Computed values

## NbIrZn2 (space group Pmmn)
r2SCAN results
Im ε_inter at ħω = 3 eV: 18
Im ε_inter at ħω = 5 eV: 13

## Pd4Zn2InSn (space group P4/mmm)
r2SCAN results
Im ε_inter at ħω = 3 eV: 7.8
Im ε_inter at ħω = 5 eV: 7.4

## Ti2V2Mo3 (space group R-3m)
r2SCAN results
Im ε_inter at ħω = 3 eV: 21
Im ε_inter at ħω = 5 eV: 13

## CrSi2-type VGe2
r2SCAN results
Im ε_inter at ħω = 0.5 eV: 34
Im ε_inter at ħω = 0.75 eV: 20
Im ε_inter at ħω = 1 eV: 23
Im ε_inter at ħω = 1.25 eV: 30
Im ε_inter at ħω = 1.5 eV: 30
Im ε_inter at ħω = 2 eV: 27

## Y4Pd2Zn (space group R-3m)
r2SCAN results
Im ε_inter at ħω = 3 eV: 4.9
Im ε_inter at ħω = 5 eV: 6.7

## BaYPd2Ga2 (space group P-3m1)
r2SCAN results
Im ε_inter at ħω = 3 eV: 6.4
Im ε_inter at ħω = 5 eV: 5.2

## Ni2SbAs (space group Pbcm)
r2SCAN results
Im ε_inter at ħω = 0.5 eV: 61
Im ε_inter at ħω = 0.75 eV: 40
Im ε_inter at ħω = 1 eV: 33
Im ε_inter at ħω = 1.25 eV: 27
Im ε_inter at ħω = 1.5 eV: 23
Im ε_inter at ħω = 2 eV: 13

## MnCoAl2 (space group P4/mmm)
r2SCAN results
Im ε_inter at ħω = 3 eV: 12
Im ε_inter at ħω = 5 eV: 8.6

## Sr2PtAgIn4 (space group Amm2)
r2SCAN results
Im ε_inter at ħω = 3 eV: 12
Im ε_inter at ħω = 5 eV: 3.9

## ScNi5P2 (space group Immm)
r2SCAN results
Im ε_inter at ħω = 0.5 eV: 64
Im ε_inter at ħω = 0.75 eV: 45
Im ε_inter at ħω = 1 eV: 34
Im ε_inter at ħω = 1.25 eV: 30
Im ε_inter at ħω = 1.5 eV: 24
Im ε_inter at ħω = 2 eV: 15

## Ta2NbW3Mo6 (space group Immm)
r2SCAN results
Im ε_inter at ħω = 0.5 eV: 37
Im ε_inter at ħω = 0.75 eV: 34
Im ε_inter at ħω = 1 eV: 35
Im ε_inter at ħω = 1.25 eV: 35
Im ε_inter at ħω = 1.5 eV: 34
Im ε_inter at ħω = 2 eV: 21

## Sc3Ag3Au2 (space group P-62m)
r2SCAN results
Im ε_inter at ħω = 3 eV: 7.9
Im ε_inter at ħω = 5 eV: 6.4

## NbRuRhGa (space group F-43m)
r2SCAN results
Im ε_inter at ħω = 3 eV: 41
Im ε_inter at ħω = 5 eV: 13

## Sc2Ag3Zn4 (space group P-3m1)
r2SCAN results
Im ε_inter at ħω = 0.5 eV: 76
Im ε_inter at ħω = 0.75 eV: 42
Im ε_inter at ħω = 1 eV: 32
Im ε_inter at ħω = 1.25 eV: 26
Im ε_inter at ħω = 1.5 eV: 27
Im ε_inter at ħω = 2 eV: 14

## Y2SnSi (space group P21/m)
r2SCAN results
Im ε_inter at ħω = 3 eV: 15
Im ε_inter at ħω = 5 eV: 9.9

## Mg2Rh5InB2 (space group P4/mbm)
r2SCAN results
Im ε_inter at ħω = 3 eV: 11
Im ε_inter at ħω = 5 eV: 7.0

## Ca12MgZn6 (space group Im-3)
r2SCAN results
Im ε_inter at ħω = 0.5 eV: 87
Im ε_inter at ħω = 0.75 eV: 45
Im ε_inter at ħω = 1 eV: 31
Im ε_inter at ħω = 1.25 eV: 22
Im ε_inter at ħω = 1.5 eV: 15
Im ε_inter at ħω = 2 eV: 5.6

## Nb4C2BiAs (space group P-6m2)
r2SCAN results
Im ε_inter at ħω = 3 eV: 13
Im ε_inter at ħω = 5 eV: 12

## Ca3Ni2Rh2As4 (space group P-3m1)
r2SCAN results
Im ε_inter at ħω = 0.5 eV: 32
Im ε_inter at ħω = 0.75 eV: 40
Im ε_inter at ħω = 1 eV: 15
Im ε_inter at ħω = 1.25 eV: 6.1
Im ε_inter at ħω = 1.5 eV: 8.5
Im ε_inter at ħω = 2 eV: 12

## ScMgPtAg (space group F-43m)
r2SCAN results
Im ε_inter at ħω = 0.5 eV: 60
Im ε_inter at ħω = 0.75 eV: 57
Im ε_inter at ħω = 1 eV: 24
Im ε_inter at ħω = 1.25 eV: 11
Im ε_inter at ħω = 1.5 eV: 7.2
Im ε_inter at ħω = 2 eV: 7.9

## Nb5B2As (space group I4/mcm)
r2SCAN results
Im ε_inter at ħω = 0.5 eV: 68
Im ε_inter at ħω = 0.75 eV: 50
Im ε_inter at ħω = 1 eV: 40
Im ε_inter at ħω = 1.25 eV: 30
Im ε_inter at ħω = 1.5 eV: 27
Im ε_inter at ħω = 2 eV: 22

## HfAuSi (space group C2/m)
r2SCAN results
Im ε_inter at ħω = 3 eV: 14
Im ε_inter at ħω = 5 eV: 11

## Ba2InBiSb (space group P21/m)
r2SCAN+rVV10 results
Im ε_inter at ħω = 3 eV: 13
Im ε_inter at ħω = 5 eV: 6.5

## AgTi3S6 (space group R-3)
r2SCAN results
Im ε_inter at ħω = 0.5 eV: 2.2
Im ε_inter at ħω = 0.75 eV: 1.5
Im ε_inter at ħω = 1 eV: 5.7
Im ε_inter at ħω = 1.25 eV: 9.6
Im ε_inter at ħω = 1.5 eV: 11
Im ε_inter at ħω = 2 eV: 7.2

## CaRhIrGa2 (space group P4/nmm)
r2SCAN results
Im ε_inter at ħω = 0.5 eV: 68
Im ε_inter at ħω = 0.75 eV: 52
Im ε_inter at ħω = 1 eV: 30
Im ε_inter at ħω = 1.25 eV: 25
Im ε_inter at ħω = 1.5 eV: 31
Im ε_inter at ħω = 2 eV: 22

## La5AuSe4 (space group Immm)
r2SCAN+rVV10 results
Im ε_inter at ħω = 0.5 eV: 50
Im ε_inter at ħω = 0.75 eV: 43
Im ε_inter at ħω = 1 eV: 27
Im ε_inter at ħω = 1.25 eV: 13
Im ε_inter at ħω = 1.5 eV: 8.9
Im ε_inter at ħω = 2 eV: 3.4

## CaLa3Ga4 (space group P4/mmm)
r2SCAN results
Im ε_inter at ħω = 3 eV: 8.6
Im ε_inter at ħω = 5 eV: 5.4

## Y2Ir2Zn3 (space group C2/m)
r2SCAN results
Im ε_inter at ħω = 3 eV: 11
Im ε_inter at ħω = 5 eV: 7.2

## Sr3Pd2Au2Si4 (space group Immm)
r2SCAN results
Im ε_inter at ħω = 0.5 eV: 38
Im ε_inter at ħω = 0.75 eV: 29
Im ε_inter at ħω = 1 eV: 22
Im ε_inter at ħω = 1.25 eV: 26
Im ε_inter at ħω = 1.5 eV: 23
Im ε_inter at ħω = 2 eV: 9.4

## RhIrPt (space group P3m1)
r2SCAN results
Im ε_inter at ħω = 3 eV: 15
Im ε_inter at ħω = 5 eV: 4.2

## Ba3YMg4 (space group P4/mmm)
r2SCAN results
Im ε_inter at ħω = 0.5 eV: 64
Im ε_inter at ħω = 0.75 eV: 44
Im ε_inter at ħω = 1 eV: 22
Im ε_inter at ħω = 1.25 eV: 14
Im ε_inter at ħω = 1.5 eV: 12
Im ε_inter at ħω = 2 eV: 11

## MgNbPt6 (space group P4/mmm)
r2SCAN results
Im ε_inter at ħω = 3 eV: 26
Im ε_inter at ħω = 5 eV: 7.0